First-principles data

DFT (PBEsol) gives SnRh (space group P2_13) a unit cell volume (8 atoms) of 135.0 Å³.

r2SCAN meta-GGA gives AlInO3 (space group Cm) a unit cell volume of 222.0 Å³, a number of atoms in the cell of 20 and a volume per atom of 11.10 Å³.

r2SCAN meta-GGA gives RuNi4Co (space group C2/m) a volume of the conventional unit cell (Z = 2) of 135.0 Å³.

MACE-MPA-0 (machine-learned potential) gives Ga2O2Se (space group I4/mmm) a conventional cell volume (10 atoms) of 138.9 Å³.

r2SCAN meta-GGA predicts that RhBe (space group Pm-3m) has a conventional cell volume (Z = 1) of 21.12 Å³ and a volume per atom of 10.56 Å³.

r2SCAN meta-GGA gives Rb2GeF6 (space group P-3m1) a unit cell volume of 140.5 Å³ and a number of formula units Z of 1.

r2SCAN meta-GGA gives TlBa4InTa2O12 (space group R-3) a volume of the conventional unit cell (hexagonal axes) of 879.0 Å³ and a number of formula units Z of 3.

PET-MAD-S 1.6 (machine-learned potential) predicts that ZrMgLi2SeS3 (space group Pm) has a unit cell volume of 148.6 Å³ and a number of formula units Z of 1.

DFT (PBE) predicts that Zn3CdSe4 (space group Amm2) has a unit cell volume of 399.9 Å³ and a number of atoms in the cell of 16.

DFT (PBEsol) predicts that ScSrBa2 (space group P4mm) has a cell volume V of 179.9 Å³ and a number of atoms in the cell of 4.

r2SCAN+D4 gives Heusler FeCo2Ge (space group Fm-3m) a volume of the conventional unit cell (16 atoms) of 184.0 Å³ and a volume per atom of 11.50 Å³.

r2SCAN meta-GGA predicts that IrMg3Si3 (space group C2/m) has a volume of the conventional unit cell of 485.5 Å³, a number of formula units Z of 4 and a volume per atom of 17.34 Å³.

DFT (PBE) gives GdRbCs2I6 (space group R3) a volume of the conventional unit cell (hexagonal axes, 30 atoms) of 1731 Å³.

r2SCAN+rVV10 predicts that Cd2Hg (space group I4/mmm) has a conventional cell volume of 132.5 Å³ and a number of formula units Z of 2.

r2SCAN meta-GGA gives Ga2ZnZr6 (space group P-62m) a volume of the conventional unit cell of 184.9 Å³, a number of formula units Z of 1 and a volume per atom of 20.54 Å³.

r2SCAN meta-GGA gives Ta3WC4 (space group P3m1) a volume of the unit cell of 87.84 Å³ and a number of atoms in the cell of 8.

PBE+rVV10L gives InLuLa2O6 (space group R3) a volume of the unit cell (hexagonal axes, 30 atoms) of 464.0 Å³ and a volume per atom of 15.47 Å³.

r2SCAN meta-GGA gives InNbS2 (space group P-6m2) a conventional cell volume of 80.64 Å³ and a number of formula units Z of 1.

rSCAN predicts that SnSiO4 (space group I-4) has a cell volume of 214.0 Å³ and a number of formula units Z of 2.

SevenNet-l3i5 (machine-learned potential) predicts that B4PAs2Sb (space group R3m) has a conventional cell volume (hexagonal axes, Z = 3) of 343.3 Å³.

r2SCAN meta-GGA gives PuSr3N4 (space group Fmm2) a conventional cell volume of 560.0 Å³ and a number of atoms in the cell of 32.

MACE-MPA-0 (machine-learned potential) predicts that Au2ZnGeS4 (space group I-42m) has a volume of the conventional unit cell of 348.8 Å³ and a number of formula units Z of 2.

DFT-LDA predicts that Bi3SbS3Te3 (space group R3m) has a volume of the unit cell (hexagonal axes, 30 atoms) of 844.9 Å³ and a volume per atom of 28.16 Å³.

PET-OMat-S (machine-learned potential) predicts that In8CuPdNi2 (space group P422) has a unit cell volume (12 atoms) of 235.9 Å³.